DFT results

[PET-OMat-S (machine-learned potential)] Fe1 Ru1 (Fd3̄m, No. 227) (remark: not the ground state): volume of the unit cell = 413.0 Å³, number of formula units Z = 16, volume per atom = 12.91 Å³
[DFT-r2SCAN] Ru4 Si3 Zn1 (P4/mmm, No. 123): unit cell volume = 100.0 Å³, number of atoms in the cell = 8, volume per atom = 12.50 Å³
[MACE-MPA-0 (machine-learned potential)] Bi2 O3 (Pbcn, No. 60) (remark: doubtful: it relaxed to a cell whose proportions differ from the given one's by over 8%): unit cell volume = 401.4 Å³, number of atoms in the cell = 20, volume per atom = 20.07 Å³
[SevenNet-0 (machine-learned potential)] Ga2 In2 P1 Sb3 (P3m1, No. 156): cell volume = 246.1 Å³, number of formula units Z = 1, volume per atom = 30.77 Å³
[r2SCANh] Fe1 Li1 O2 (P2/c, No. 13): unit cell volume = 71.22 Å³, number of formula units Z = 2
[DFT-r2SCAN] Cd1 Cs1 Mg3 P3 (Pmm2, No. 25): cell volume (Z = 1) = 203.2 Å³, volume per atom = 25.40 Å³
[r2SCAN+rVV10] Ag1 Cd2 Cu1 Ga2 Se6 (P1, No. 1): cell volume V = 296.7 Å³, number of atoms in the cell = 12
[DFT-r2SCAN] Ba1 P2 Si1 (C2/c, No. 15): unit-cell volume (64 atoms) = 1590 Å³
[DFT-r2SCAN] Cu4 Mn1 Sn1 (F4̄3m, No. 216): unit cell volume = 331.9 Å³, number of formula units Z = 4, volume per atom = 13.83 Å³
[r2SCAN+rVV10] galena (PbS) (Fm3̄m, No. 225): unit cell volume = 210.1 Å³, number of formula units Z = 4
[r2SCAN+rVV10] Ba2In5As5 (Pnma): unit cell volume (48 atoms) = 1360 Å³
[DFT-HSE06] Bi1 K4 Pb2 Sb3 (Cm, No. 8): cell volume (20 atoms) = 856.8 Å³
[r2SCAN+rVV10] Ac3 Au1 S7 Si1 (P6₃, No. 173): unit cell volume (Z = 2) = 589.7 Å³, volume per atom = 24.57 Å³
[r2SCAN+rVV10] Zn2GeSiAs4 (I-4): cell volume V = 348.0 Å³, number of formula units Z = 2
[DFT-PBE] rutile HfO₂: cell volume V (Z = 2) = 76.84 Å³, volume per atom = 12.81 Å³
[r2SCAN+rVV10] Ni2 S4 Zr1 (C2/m, No. 12): volume of the unit cell (Z = 2) = 244.6 Å³, volume per atom = 17.47 Å³